First-principles data

Q: What does r²SCAN give for CsAlS2 (#15) (uniaxially strained by +0.8% along [010])?
A: The lowest zone-center optical phonon frequency (negative if imaginary) is 38.31 cm^-1, the mean high-frequency relative permittivity is 3.243 and the zero-frequency electronic refractive index (directional average) is 1.801.

Q: What does HSE give for a substitutional strontium impurity at the hafnium site next to a substitutional titanium impurity at the hafnium site in HZO (#7) (ordered alloy structure) (remark: the host may rearrange around Sr_Hf–Ti_Hf(0))?
A: The metastable trap level E_t − E_v (0/-) is 1.70 eV and the metastable trap depth E_c − E_t (0/-) is 3.88 eV.

Q: What does SevenNet-l3i5 (machine-learned potential) give for Cs3AgTe (#176) (remark: without LO-TO splitting)?
A: The maximum zone-center phonon frequency (no LO-TO splitting) is 158 cm^-1.

Task: estimate the HSE result for Pd8Sn2Ge (#71).
Answer: theoretical energy band gap 0.00 eV

Task: estimate the r2SCAN shifted to the HSE06 gap result for TbYO2(O2) (Cm) (remark: 4f levels left out).
Answer: energy at which direct absorption first reaches 1 per micrometre 5.94 eV, theoretical absorption onset relative to the band gap 0.27 eV, energy at which direct absorption first reaches 10 per micrometre 6.02 eV, α_direct at λ = 589 nm 0.00 per μm and limiting efficiency of a 0.5-micrometre-thick solar cell based on the direct absorption spectrum 0.0 %

Task: estimate the r2SCAN+rVV10 result for RbCaLaBr6 (P-31c).
Answer: shortest Ca–Br bond length 2.89 angstrom, shortest La–Br bond length 2.94 angstrom and shortest Rb–Br bond length 3.39 angstrom

Task: estimate the band alignment in G0W0 (on r2SCAN's bands) result for the RaZn3Se4(10-10) surface (#152) (remark: about 0.4 eV more on a face of like energy).
Answer: IP (G0W0, most stable surface) 6.41 eV and E_vac − E_CBM (G_0W_0) 3.87 eV

Q: What does r2SCAN+rVV10 give for Sb2AsS2 (#12)?
A: The ⟨V_Bader⟩(Sb) is 23.5 Å^3, the ⟨V_Bader⟩(As) is 25.0 Å^3 and the ⟨V_Bader⟩(S) is 25.4 Å^3.

Q: What does r2SCAN with HSE06 band edges give for a hydrogen interstitial in Al5As3S3 (#25) (in the growth regime where the defect forms most readily) (remark: further charges may be stable)?
A: The formation energy with the Fermi level at midgap is 1.12 eV.

Q: What does r2SCAN with HSE06 band edges give for a substitutional promethium impurity at the hafnium site in β-hafnium molybdate?
A: The number of unpaired electrons outside 4f shells in charge state +1 is 0.00, the number of unpaired electrons outside 4f shells in charge state 0 is 1 and the number of unpaired electrons outside 4f shells in charge state -1 is 0.00.

Q: What does r2SCAN+rVV10 give for In2GaTe4 (#121)?
A: The In 5s PDOS at E_F (states/eV/In atom) is 0.37, the In 5p PDOS at E_F (states/eV/In atom) is 0.17, the Ga 4s PDOS at E_F (states/eV/Ga atom) is 0.034, the Ga 4p PDOS at E_F (states/eV/Ga atom) is 0.048, the Te 5s PDOS at E_F (states/eV/Te atom) is 0.032 and the Te 5p PDOS at E_F (states/eV/Te atom) is 0.25.

Q: What does r2SCAN+rVV10 give for BaAg2GeSe3S (#8)?
A: The electron effective mass is 0.19 m_e.

Q: What does GGA-PBEsol give for PbZrO3 (R-3) (+1% uniaxial strain along [0001]) (remark: doubtful: it relaxed to a cell whose proportions differ from the given one's by over 8%)?
A: The electron effective mass is 0.96 m_e.

Q: What does r²SCAN give for Ca2Pt2Zn15 (#166)?
A: The formation energy from the elements is -0.33 eV per atom.

Task: estimate the r²SCAN result for Rh2ZnIn (#123).
Answer: Drude plasma frequency in the a direction 5.6 eV and plasma energy along the c axis 5.2 eV

Q: What does r2SCAN with HSE06 band edges give for Lu vacancy in Lu2O2(O2) (C2/m) (remark: further charges may be stable)?
A: The number of unpaired electrons (q = -2) is 1 and the number of unpaired electrons (q = -3) is 0.00.

Task: estimate the r2SCAN+rVV10 result for Rb3MgNp3S8 (#12).
Answer: μ_0M_s 0.27 T and spin polarization at the Fermi level 100 %

Q: What does r2SCAN+U give for Mn3Ti2TcO9 (#158)?
A: The maximum atomic magnetic moment μ_max is 4.17 μ_B, the μ_0M_s is 0.00 T and the energy gain of the FM state over the most stable alternative spin configuration is -76 meV per magnetic atom.

Task: estimate the r²SCAN result for MgZn2O3 (#186).
Answer: formation energy from the elements -2.05 eV per atom

Q: What does r2SCANh give for CdZn3O4 (#156)?
A: The high-frequency dielectric constant is 4.45, the min. optical phonon freq. (Γ point) is 46 cm^-1 and the highest zone-centre phonon wavenumber with the longitudinal-optical (LO) correction is 596 cm^-1.

Q: What does r²SCAN give for the (100) surface of Ta2FeB2 (P4/mbm) (ending in B over Ta)?
A: The work function Φ is 4.23 eV.

Q: What does r²SCAN give for Zn3Ga2Sn (#12)?
A: The density of states at the Fermi energy is 0.37 per eV per atom.

Task: estimate the r2SCAN+rVV10 with HSE06 band edges result for the sulfur self-interstitial in Sr4SeS3 (#12) (in the growth regime where the defect forms most readily).
Answer: defect formation energy at the valence band maximum (q = +2) 1.39 eV, defect formation energy at the valence band maximum (q = +1) 1.24 eV, defect formation energy at the valence band maximum (q = 0) 1.68 eV, defect formation energy at the valence band maximum (q = -1) 5.07 eV and defect formation energy at the valence band maximum (q = -2) 7.76 eV

Q: What does r²SCAN give for InAl3AsSb3 (#8) (at p = 3 GPa)?
A: The volume per atom is 27.6 Å3/atom.

Task: estimate the r²SCAN result for Th3PaC4 (#166).
Answer: mass per unit volume 10.86 g/cm^3, ΔE vs. competing phases -4 meV atom⁻¹, atomisation energy per atom 7.30 eV per atom and electronic DOS g(E_F) 0.32 per eV per atom

Task: estimate the r2SCAN + spin-orbit coupling result for MgCo6AsP3 (#38).
Answer: spin magnetization 0.21 T

Q: What does OFR2 give for neutral titanium on the tungsten site in Ti2W (#164) (27-atom supercell, Ti-rich conditions) (remark: doubtful: it includes the strain energy of another functional's geometry)?
A: The energy of formation is 0.28 eV.

Task: estimate the r2SCAN+rVV10 result for Rb3PtP2 (C2/c).
Answer: Pt 5d PDOS at E_F (states/eV/Pt atom) 0.14 and P 3p PDOS at E_F (states/eV/P atom) 0.23

Q: What does r²SCAN give for TaZn2Ga4 (#139)?
A: The density of states at the Fermi level with spin-orbit coupling is 0.34 per eV per atom.

Task: estimate the r2SCAN+rVV10 result for Ag5InTe6 (C2/m).
Answer: density of states at the Fermi level with spin-orbit coupling 0.39 per eV per atom

Q: What does MACE-MPA-0 (machine-learned potential) give for CaFeOS (#36) (remark: doubtful: it relaxed to a cell whose proportions differ from the given one's by over 8%)?
A: The bulk modulus K is 60 GPa.

Q: What does r²SCAN give for La6Pd13Cd4 (#229)?
A: The La 5d PDOS at E_F (states/eV/La atom) is 0.53, the La 4f PDOS at E_F (states/eV/La atom) is 0.050, the Pd 4d PDOS at E_F (states/eV/Pd atom) is 0.091 and the Cd 4d PDOS at E_F (states/eV/Cd atom) is 0.005.